* ordered CuGa0.5Al0.5O2 (No. 164): a model fitted to full electron-phonon transport (PBEsol, on bands fitted to HSE06's) maximum n-type power factor (direction-averaged, from a model fitted to full matrix elements) 9.0 μW/(cm K²)
* zinc-blende CuBr: a model fitted to full electron-phonon transport (PBEsol, on bands fitted to HSE06's) maximum n-type power factor (direction-averaged, from a model fitted to full matrix elements) 4.9 μW/(cm K²)